Calculations on YZrCu<sub>2</sub>Ga<sub>2</sub> (P-6m2) with DFT-PBEsol yield a cell volume V of 104.5 Å³ and a number of atoms in the cell of 6.
With WC, we obtain for NbMoGe<sub>4</sub> (P4/mmm) a cell volume V (Z = 1) of 92.79 Å³ and a volume per atom of 15.47 Å³.
Calculations on La<sub>3</sub>SeS<sub>2</sub> (Immm) with PET-OMAD-S (machine-learned potential) yield a cell volume V of 306.0 Å³, a number of atoms in the cell of 12 and a volume per atom of 25.50 Å³.
With r2SCANh, we obtain for Li<sub>6</sub>NCl<sub>3</sub> (R3m) a cell volume V (hexagonal axes, Z = 3) of 466.5 Å³ and a volume per atom of 15.55 Å³.
Calculations on In<sub>4</sub>As<sub>3</sub>Bi (Amm2) with DFT-r2SCAN yield a cell volume V (Z = 2) of 493.6 Å³.
With PBE+U, we obtain for YEr<sub>3</sub>V<sub>4</sub>O<sub>16</sub> (C222) a cell volume V (48 atoms) of 649.9 Å³.
With DFT-r2SCAN, we obtain for MgCu<sub>4</sub>Au<sub>5</sub> (P4/mmm) a cell volume V of 150.7 Å³ and a number of atoms in the cell of 10.
With DFT-r2SCAN, we obtain for TlBaPtTaO<sub>6</sub> (F-43m) a cell volume V (Z = 4) of 524.8 Å³.
Calculations on Cs<sub>2</sub>CO<sub>3</sub> (cesium carbonate) (P2<sub>1</sub>/c) with DFT-r2SCAN yield a cell volume V (24 atoms) of 508.1 Å³.
With r2SCAN+rVV10, we obtain for KSeO<sub>2</sub>Cl (P2<sub>1</sub>/m) a cell volume V (10 atoms) of 212.6 Å³.
With DFT-r2SCAN, we obtain for Ta<sub>2</sub>NbSi<sub>2</sub>C<sub>5</sub> (P3m1) a cell volume V (Z = 1) of 125.8 Å³.
With r2SCAN+rVV10, we obtain for WTeO5 (Cc) a cell volume V of 383.3 Å³, a number of atoms in the cell of 28 and a volume per atom of 13.69 Å³.